Computed values

At the r2SCAN level, tetragonal VNiRh2 in P4/mmm shows a Ni–Rh nearest-neighbor distance of 2.59 angstrom and a V–Rh nearest-neighbor distance of 2.59 angstrom.

At the r²SCAN+rVV10 level, orthorhombic Ge4Te9 in Pca2_1 shows an average volume per atom of 36 Å³/atom.

At the rVV10 level, tetradymite-type Hf2PTe2 in R-3m shows a lowest zone-centre optic mode frequency (negative when imaginary) of 64.19 cm⁻¹.

At the r2SCAN level, orthorhombic Pd2GeAs in Pmc2_1 shows a Drude plasma frequency of 4.88 eV, a √⟨v_F²⟩ of 6.03 ×10⁵ m/s, an electrical resistivity times electron MFP of 13.1 ×10⁻¹⁶ Ω m², a minimum unscreened plasma frequency of 4.46 eV, an ωp,max of 5.48 eV and a product of resistivity and electron mean free path along the most favourable axis of 10.5 ×10⁻¹⁶ Ω m².

At the r²SCAN and r²SCAN+rVV10 level, triclinic AlPSe3S in P1 shows a static dielectric constant ε0 of 8.

At the r²SCAN+U level, monoclinic Sc2Cr2O7 in C2/m shows an E_above_hull of 71 meV per atom and a mass density of 3.69 g cm⁻³.

According to PBEsol, Sc2ZnAl3 in P63/mmc has a density of states within about 0.4 eV of the Fermi energy of 0.697 states/eV per atom, a Voigt–Reuss–Hill shear modulus of 66.50 GPa, a VRH Young's modulus of 160.6 GPa, an elastic stiffness constant C11 of 188.0 GPa, an elastic stiffness constant C12 of 46.72 GPa and an elastic stiffness constant C13 of 46.16 GPa.

According to r2SCAN, CH3NH3PoI3 in Pm has an average volume per atom of 21 Å³/atom.